{"formula": "tetragonal HfTiCoIn", "sg": "P4mm, no. 99", "xc": "DFT-r2SCAN", "net magnetic moment [μB/formula unit]": 1.41}
{"formula": "Mo2InGaO6", "sg": "Pm", "xc": "HSE12s", "remark": "another spin order may be lower", "net magnetic moment [μB/formula unit]": 4.0}
{"formula": "rhombohedral iron palladium", "sg": "R-3m, no. 166", "xc": "r²SCAN+rVV10", "net magnetic moment [μB/formula unit]": 3.33}
{"formula": "In4S3", "sg": "Pnnm", "xc": "DFT-HSE06", "net magnetic moment [μB/formula unit]": 0.00}
{"formula": "cubic tantalum monofluoride", "sg": "Pm-3m, no. 221", "xc": "DFT-r2SCAN", "net magnetic moment [μB/formula unit]": 0.00}
{"formula": "cubic FeCo₂Pb", "sg": "Fm-3m, no. 225", "xc": "DFT (LDA)", "net magnetic moment [μB/formula unit]": 5.05}
{"formula": "ScZrNiSi2", "sg": "C2/m", "xc": "DFT-r2SCAN", "net magnetic moment [μB/formula unit]": 0.00}
{"formula": "GdLu3O6", "sg": "R3", "xc": "DFT-r2SCAN", "remark": "the magnetic order is undecided", "net magnetic moment [μB/formula unit]": 7.0}